Calculated properties

We ran a learned potential, on a structure that the potential relaxed and DFT didn't on Zr20Pd3Ge9 in P63/mcm and found that its MLIP-relaxed volume (no DFT relaxation) is 19.53 Å³/atom, its ΔE$_f$ with both energy and relaxation from an ML potential instead of DFT is -0.742 eV per atom and its ΔE$_{MLIP}$ vs. competing phases (MLIP-relaxed, not DFT-relaxed) is 49 meV per atom.